According to PBE, BaSrHf₂O₆ [Imm2] has a cell volume of 287.9 Å³ and a number of formula units Z of 2.